{"compound": "Rb4VO3Br2", "space_group": "Cmcm", "method": "r2SCAN+U", "formation enthalpy [eV per atom]": -2.05}
{"compound": "Cs₂ZnHfS₄", "space_group": "Fddd", "method": "DFT (PBE)", "formation enthalpy [eV per atom]": -1.33}
{"compound": "Na₂HgO₂", "space_group": "I4/mmm", "method": "DFT (PBEsol)", "formation enthalpy [eV per atom]": -1.11}
{"compound": "CsAu₂F₇", "space_group": "Cc", "method": "r2SCAN meta-GGA", "formation enthalpy [eV per atom]": -1.61}
{"compound": "tungsten sulfide selenide", "space_group": "P-6m2", "method": "rev-vdW-DF2", "formation enthalpy [eV per atom]": -0.71}
{"compound": "LuMgRhSn", "space_group": "F-43m", "method": "DFT (PBE)", "formation enthalpy [eV per atom]": -0.46}
{"compound": "Sc5Tl3", "space_group": "P63/mcm", "method": "DFT (PBEsol)", "formation enthalpy [eV per atom]": -0.35}
{"compound": "BiMnF₈", "space_group": "Cmmm", "method": "r2SCAN+U", "formation enthalpy [eV per atom]": -2.25}
{"compound": "ZrCu2", "space_group": "I4/mmm", "method": "DFT (PBE)", "formation enthalpy [eV per atom]": -0.14}
{"compound": "AgSc₃S₄", "space_group": "Pm-3m", "method": "DFT (PBEsol)", "formation enthalpy [eV per atom]": -1.59}
{"compound": "tungsten(IV) telluride", "space_group": "R3m", "method": "r2SCAN+rVV10", "formation enthalpy [eV per atom]": -0.08, "experimental value": "WTe2 (Pmn21): formation enthalpy -38 kJ/mol (single crystal, 298.15 K, fluorine combustion calorimetry)"}
{"compound": "NiTi₃Te₆", "space_group": "P-31c", "method": "r2SCAN meta-GGA", "formation enthalpy [eV per atom]": -0.70}
{"compound": "NaCoCrF₆", "space_group": "R3", "method": "r2SCAN+U", "formation enthalpy [eV per atom]": -2.81}
{"compound": "rubidium tetrafluoroaurate(III)", "space_group": "P4/mbm", "method": "r2SCAN meta-GGA", "formation enthalpy [eV per atom]": -1.95}
{"compound": "MgBeF₄", "space_group": "I-4", "method": "r2SCAN meta-GGA", "formation enthalpy [eV per atom]": -3.56}
{"compound": "LaNi₂", "space_group": "P6/mmm", "method": "DFT (PBE)", "formation enthalpy [eV per atom]": -0.32, "experimental value": "LaNi2 (phase not stated): formation enthalpy -59.9 kJ/mol"}